Zr3Rh2Ir in #65 was studied in r2SCAN meta-GGA, where its Drude plasma energy ħΩ_p equals 6.09 eV, its Fermi velocity vF (rms) equals 5.37 ×10⁵ m/s, its ρλ equals 7.48 ×10⁻¹⁶ Ω m², its minimum plasma frequency equals 5.36 eV, its largest principal plasma frequency equals 6.80 eV and its figure of merit ρλ along the optimal transport axis equals 6.14 ×10⁻¹⁶ Ω m².
Within r2SCAN meta-GGA, Y8Ge5S in I-4 is found to have a density of electronic states at εF of 0.54 per eV per atom.